Calculated properties

## BaSrSnTiO6 (No. 216)
SevenNet-0+D3(BJ) (machine-learned potential) results
cell volume: 529.4 Å³
number of formula units Z: 4

## AuInSSe (No. 24)
r2SCAN meta-GGA results
remark: doubtful: this method may have relaxed the cell to another structure than the given one
cell volume (Z = 4): 416.3 Å³
volume per atom: 26.02 Å³

## Cs5Ni2Fe3O10 (No. 9)
r2SCAN+U results
cell volume: 1444 Å³
number of formula units Z: 4
volume per atom: 18.05 Å³

## Y3Ru2In (No. 123)
r2SCAN meta-GGA results
cell volume (Z = 1): 131.6 Å³

## InGaSn4P2 (No. 187)
DFT (PBE) results
cell volume: 198.4 Å³
number of formula units Z: 1

## Nb12Ga6B5C (No. 162)
SevenNet-l3i5 (machine-learned potential) results
cell volume: 366.7 Å³
number of atoms in the cell: 24

## SrNiSnPb2 (I4mm)
PET-OMat-S (machine-learned potential) results
cell volume (10 atoms): 272.1 Å³
volume per atom: 27.21 Å³

## CoPd (P-6m2)
PET-OMat-S (machine-learned potential) results
cell volume: 26.74 Å³
number of formula units Z: 1
volume per atom: 13.37 Å³